Computed values

| formula | symmetry | theory | result |
|---|---|---|---|
| ordered Hf0.75Ti0.25N | Pm-3m, no. 221 | SevenNet-0 (machine-learned potential) | cell volume V 90.26 Å³; number of atoms in the cell 8 |
| intermetallic Ca2Ir2Al | Immm, no. 71 | DFT-r2SCAN | unit cell volume 204.9 Å³; number of formula units Z 2 |